Calculated properties

According to LDA, Ga$_{2}$TiCd (P4/mmm, no. 123) has an elastic stiffness constant C$_{33}$ of 200.9 GPa, an elastic stiffness constant C$_{44}$ of 54.09 GPa, a Poisson's ratio (Hill) of 0.278, a longitudinal sound velocity v$_{l}$ (polycrystalline) of 4.973 km/s, a speed of sound (shear waves, polycrystal) of 2.757 km/s and a θ$_{D}$ from the mean sound velocity of 363.7 K. At the r2SCAN level, Ag$_{4}$TeO$_{5}$ (I4/m, no. 87) shows a bulk modulus K of 93 GPa. According to PET-OMat-S (machine-learned potential), SrLi$_{4}$Sb$_{2}$ (R$\bar{3}$m, no. 166) (shear strain of +1.5% between the [1$\bar{1}$00] and [0001] directions) has a min. optical phonon freq. at Γ (imag. as negative) of 62.89 cm-1. According to PBEsol, Ru2Ga3 (I4/mmm) (+1.5% uniaxial strain along [100]) has a min. optical phonon freq. at Γ (imag. as negative) of 108.0 cm-1.